Crystal & Space group & Functional & Remark & Magnetic moment per formula unit [μB] \\
\hline
Fe4Hf4Nb5Sn & I4/mcm & DFT-PBE & - & 0.00 \\
AcTe & Pm-3m & DFT-PBE & - & 0.3 \\
Ge2NiSc3 & Pnma & DFT-r2SCAN & - & 0.00 \\
Fe5Mn2Pt & P4mm & DFT-r2SCAN & doubtful: the cell isn't fully relaxed; another spin order may be lower & 20.74 \\
AlGaIn2P4 & Pc & DFT-r2SCAN & - & 0.00 \\
Fe5Ni & P2/m & DFT-PBEsol & doubtful; another spin order may be lower & 3.21 \\
BiO4Sc & P4/nbm & HSE06+D3 & - & 0.00 \\
In4LuNi & Cmcm & DFT-r2SCAN & - & 0.00 \\
S7SeVW3 & P3m1 & r2SCAN+rVV10 & another spin order may be lower & 0.91 \\
GeZr2 & I4/mcm & DFT-r2SCAN & - & 0.00 \\
AuCd-type IrMo & - & revTPSS & - & 0.00 \\
Be19B2C9 & P63mc & DFT-PBEsol & - & 0.00 \\